DFT results

Formula; Space group; System; Theory; Remark; Result; observed
Pmmn TaNi3(001) on P63/mmc BN(0001); -; -; r²SCAN+rVV10; -; "shortest nearest-neighbour distance across the interface 2.11 Å; interface dipole potential 1.23 eV"; -
PrB2O4Cl; P-1, no. 2; -; HSE06; 4f levels left out; calculated minimum direct band gap 6.64 eV; -
CaCuGa6; P4/mmm; -; r2SCAN; -; atomic volume 18.3 Å3/atom; -
Fe3AlGe2; P6/mmm, no. 191; -; r2SCAN; -; "N(E) within ~0.2 eV of EF 0.410 states/eV per atom; near-EF spin polarization -11.36 %; max. atomic spin moment ms 2.189 μ_B"; -
ordered Hf0.5Zr0.5Au; P4mm, no. 99; (Hf_Zr + Zr_Hf) defect complex, charge: 0; r2SCAN; -; energy required to interchange two atoms on nearby lattice sites 0.00 eV; -
AgInZrS4; Imma, no. 74; -; HSE06 + SOC; -; "intrinsic a-axis conductivity normalised by the relaxation time τ at 900 K 0.00094 ×10¹⁸ per Ω m s; b-axis electrical conductivity per relaxation time σ/τ of the undoped material at 900 K 0.0011 ×10¹⁸ per Ω m s; intrinsic σ/τ along c at 900 K 0.00084 ×10¹⁸ per Ω m s"; -
hcp Sc; P63/mmc; -; r2SCAN; -; average on-site force constant of Sc 79 N/m; -
a-Sn22.6Hf6.2In5.5O65.8; -; -; r²SCAN+rVV10; "a learned potential made the glass; this method failed its lab check; its conductivities tend to be low"; kAF (T = 600 K) 0.947 W/mK; -
Na3I2Br; I4/mmm; -; r²SCAN + SOC; -; band gap Eg including spin-orbit coupling (r2SCAN) 4.21 eV; -
Y2Ag3SnTe6; C2/m; -; r²SCAN+rVV10; -; N(EF) 0.19 per eV per atom; -
Ba2PF; C2/c, no. 15; -; r2SCAN; -; "ρ_calc 4.42 g/cc; formation energy ΔEcp relative to the most competing phases 72 meV/atom; cohesive energy (E_coh) 4.36 eV atom⁻¹"; -
calcium nitride bromide; R-3m, no. 166; -; GW (G0W0 from r²SCAN); -; calculated band gap Eg 4.12 eV; -
SrCuTeF; P4/nmm, no. 129; fluorine vacancy; r²SCAN with HSE06 band edges; -; "ZPL of the conduction-band-to-defect transition (initial charge state +1) 1.37 eV; reorganization energy for electron capture by the q = +1 defect 0.52 eV; average vibrational quantum for electron capture by a centre of charge +1 20 meV; lower limit of the Huang-Rhys parameter for electron capture at q = +1 26.3; classical barrier for nonradiative electron capture in the +1 charge state 0.35 eV; Eem (radiative e⁻ capture, initial charge +1) 0.85 eV"; -
CuU3O10; P-1, no. 2; -; r²SCAN+U; -; "average Bader volume of Cu 9.6 Å3; average Bader volume of U 14.6 Å3; average Bader volume of O 15.3 Å3"; -
2H-SnS2; P-3m1; -; r²SCAN+rVV10; -; "energy above the convex hull 0.0 meV/atom; cohesive energy (E_coh) 3.73 eV atom⁻¹; ρ_calc 4.39 g/cc; ΔEf with SOC -0.516 eV atom⁻¹"; cohesive energy = 3.49 eV per atom (heats of formation), density = 4.5 g/cm³ (berndtite, synthetic), formation enthalpy = -153.6 kJ/mol (hexagonal, 298.15 K)
CaAg2CuF6; P21/c, no. 14; -; r²SCAN+U; -; "energy above the convex hull 48 meV/atom; ρ_calc 5.23 g/cc"; -
VSn4; Im-3m, no. 229; -; r2SCAN; -; "interband imaginary permittivity ε″ at 0.5 eV 18; interband imaginary permittivity ε″ at 0.75 eV 46; interband imaginary permittivity ε″ at 1 eV 68; interband imaginary permittivity ε″ at 1.25 eV 33; interband imaginary permittivity ε″ at 1.5 eV 47; interband imaginary permittivity ε″ at 2 eV 20"; -
zinc blende magnesium sulphide; -; electrons in the conduction band; PBEsol on HSE06 bands; -; "all-valley density-of-states mass m_DOS at 300 K 0.27 m_0; effective DOS N_eff (T = 300 K) 0.35 ×10¹⁹ per cm³; modelled thermopower at 300 K for a carrier density of 1 × 10¹⁸ cm⁻³ -280 μV K⁻¹; modeled maximum power factor at 300 K 3.4 μW/(cm K²); electronic dielectric constant 3.70; static relative permittivity 6.3"; -
Sr3In2Ga3; Cmcm, no. 63; -; r2SCAN; -; "real part of the dielectric function at 633 nm 3.5; imaginary dielectric function ε2(633 nm) 26"; -
La(H2PO2)3·H2O; P-1; -; r²SCAN+rVV10; -; "stiffness coefficient c11 69.7 GPa; stiffness coefficient c12 15.0 GPa; stiffness coefficient c13 10.5 GPa; stiffness coefficient c22 42.9 GPa; stiffness coefficient c23 14.6 GPa; stiffness coefficient c33 46.9 GPa"; -
sodium hydrogen sulfide; P21/m, no. 11; electrons in the conduction band; r²SCAN + SOC; -; "S (600 K, doping 1e+18 cm⁻³) -489 μV K⁻¹; S (600 K, doping 1e+19 cm⁻³) -297 μV K⁻¹; S (600 K, doping 1e+20 cm⁻³) -148 μV K⁻¹; S (600 K, doping 1e+21 cm⁻³) -53 μV K⁻¹"; -
SmScRu2Si2; P4/nmm, no. 129; -; r2SCAN; -; atomic volume 18.8 Å3/atom; -
Ta2NiSi; Amm2; -; r2SCAN; -; "average Bader volume of Ta 14.7 Å3; average Bader volume of Ni 14.1 Å3; average Bader volume of Si 15.3 Å3"; -
Cu2InAlS4; I-4, no. 82; cobalt at the copper position, Wyckoff position 2a at (0, 0, 0), chemical potentials most favourable to the defect; r²SCAN with HSE06 band edges; further charges may be stable; "E_form at the VBM (q = +1) -0.83 eV; E_form at the VBM (q = 0) 0.43 eV; E_form at the VBM (q = -1) 2.90 eV"; -
LaMnSi2; Cmcm; -; PBEsol; -; ρ(300 K) 260.0 μΩ·cm; -
Ba4TaP4; P42/nmc, no. 137; -; r²SCAN+rVV10; -; bulk modulus 44 GPa; -
siderite (FeCO3); R-3c; -; r²SCAN+rVV10; -; spin moment at the Fe site 3.42 μ_B; ordered moment = 5 μB (calcite type, for Fe, neutron diffraction)
Cs2CuNbSe4; Fddd, no. 70; -; vdW-DF2; -; formation energy from the elements -1.10 eV atom⁻¹; -
KNaCdTe2; I-4m2; -; HSE06; -; calculated band gap Eg 1.78 eV; -
CsRb2Ir3Se6; Cm, no. 8; -; PBEsol; -; lowest zone-center optical phonon frequency (negative if imaginary) 65.02 cm⁻¹; -
V12Cr; R-3m, no. 166; -; r2SCAN; -; N(EF) 0.69 per eV per atom; -
ScIrCo2; P4/mmm, no. 123; -; HSEsol; doubtful: a missing or small moment may come from starting with too little spin, or none; "N(E) within ~0.2 eV of EF 0.731 states/eV per atom; avg. Fermi velocity vF 4.595 10⁵ m/s"; -